| Formula | Symmetry | Functional | Result |
|---|---|---|---|
| Zn3MnCr8Se16 | R3m | r2SCAN | electrons per atom (filled shells, Zn 3d) 10; band centre from the valence band top (filled shells, Zn 3d) -7.09 eV; electrons per atom (filled shells, Mn 3d) 5.3; band centre from the valence band top (filled shells, Mn 3d) -3.29 eV; electrons per atom (filled shells, Cr 3d) 4.7; band centre from the valence band top (filled shells, Cr 3d) -2.28 eV |
| tetragonal BiGeLaRh2 | P4/nmm | r2SCAN | electrons per atom (filled shells, Ge 4s) 1.3; band centre from the Fermi level (filled shells, Ge 4s) -8.93 eV; electrons per atom (filled shells, Ge 4p) 2.7; band centre from the Fermi level (filled shells, Ge 4p) -3.08 eV; electrons per atom (filled shells, Bi 6s) 1.6; band centre from the Fermi level (filled shells, Bi 6s) -11.65 eV |